With r2SCAN+rVV10, we obtain for orthorhombic BaTiO3(100) covered by orthorhombic HfSi2(010) a shortest distance across of 2.11 Å and an interface dipole of -0.07 eV. Calculations on P3121 GeO2(10-11) on Pnma YAlO3(100) with r2SCAN+rVV10 yield a work of separation of 1.67 J/m², a shortest distance across of 1.82 Å and an interface dipole of 1.33 eV. With r2SCAN with HSE06 band edges, we obtain for Mg substituting for In in ordered In0.75Al0.25N in Cm (2a site (0, 0, 0), in equilibrium with the host's decomposition products) (remark: further charges may be stable) a formation energy with Fermi level at valence band top (charge 0) of 1.65 eV and a formation energy with Fermi level at valence band top (charge -1) of 1.81 eV. Calculations on Ca2AuZn3Ge4 in P-4m2 with DFT-r2SCAN yield a states at the Fermi level per eV per atom of its element (Ca 3d) of 0.22, a states at the Fermi level per eV per atom of its element (Au 5d) of 0.13, a states at the Fermi level per eV per atom of its element (Zn 3d) of 0.014, a states at the Fermi level per eV per atom of its element (Ge 4s) of 0.044 and a states at the Fermi level per eV per atom of its element (Ge 4p) of 0.38. With DFT-r2SCAN, we obtain for CaIrAs in I41md a permittivity at 633 nm (ε1) of -0.12 and a permittivity at 633 nm (ε2) of 12. With r2SCAN+rVV10, we obtain for Ba3In2P4 in C2/c a rms displacement at 298 K (Ba, a) of 0.109 Å, a rms displacement at 298 K (Ba, b) of 0.105 Å, a rms displacement at 298 K (Ba, c) of 0.135 Å, a rms displacement at 298 K (In, a) of 0.099 Å, a rms displacement at 298 K (In, b) of 0.091 Å and a rms displacement at 298 K (In, c) of 0.104 Å. Calculations on Ba2Pt5Ge4 in Cmce with DFT-r2SCAN yield a mean Bader charge (Ba) of 1.36 e, a mean Bader charge (Pt) of -0.81 e and a mean Bader charge (Ge) of 0.34 e. Calculations on Cu15Hg8ReSi8Te24S8 in P1 with r2SCAN+rVV10 yield a shear modulus of 22 GPa and a Young's modulus of 59 GPa. With r2SCAN+rVV10, we obtain for Bi4SiSe7 in P-3m1 a bulk modulus of 36 GPa. With r2SCAN+U+rVV10 shifted to the HSE06 gap, we obtain for RbMgVI6 in C2 a refractive index at long wavelengths of 2.01, an electronic permittivity of 4.03, a refractive index at 589 nm of 2.18, a birefringence at long wavelengths of 0.078, a birefringence at 589 nm of 0.329 and an onset of direct absorption at 1 per μm of 1.99 eV. With r2SCAN + spin-orbit coupling, we obtain for holes in BeSiAsP in Cc a Seebeck coefficient at 300 K (doping 1e+18 per cm³) of 473 μV/K, a Seebeck coefficient at 300 K (doping 1e+19 per cm³) of 286 μV/K, a Seebeck coefficient at 300 K (doping 1e+20 per cm³) of 136 μV/K and a Seebeck coefficient at 300 K (doping 1e+21 per cm³) of 45 μV/K. Calculations on Hf4Ru3Ir in I4/mmm with DFT-r2SCAN yield a net spin moment (with spin-orbit coupling) of 0.33 μB per formula unit. With PBEsol+DMFT at 600 K with a fixed double counting, paramagnetic, we obtain for Ti3Ga2O in P4132 a paramagnet's gap by DMFT of 0.0 eV, a mass enhancement by DMFT of 1.20, an electronic heat capacity coefficient γ by DMFT, per formula unit of 5.1 mJ/(mol K²), an instantaneous local moment by DMFT of 1.587 μB and a lasting local moment by DMFT of 0.10 μB. Calculations on conduction-band electrons in BaGe2S5 in Fd-3m with r2SCAN + spin-orbit coupling yield a Seebeck coefficient at 600 K (doping 1e+18 per cm³) of -679 μV/K, a Seebeck coefficient at 600 K (doping 1e+19 per cm³) of -481 μV/K, a Seebeck coefficient at 600 K (doping 1e+20 per cm³) of -283 μV/K and a Seebeck coefficient at 600 K (doping 1e+21 per cm³) of -98 μV/K. Calculations on Zr5S8 in R-3m with DFT-r2SCAN yield a highest mode slope of 8.5 cm-1/GPa, a highest mode Gruneisen parameter of 1.66, a least Gruneisen parameter of modes from 50 cm-1 of 0.4 and a bulk modulus of 74 GPa. Calculations on Y3MgN in Pmmm with DFT-r2SCAN yield a colour CIELAB (L*) of 78, a colour CIELAB (a*) of -3, a colour CIELAB (b*) of 8 and a colour CIELAB (C*) of 9.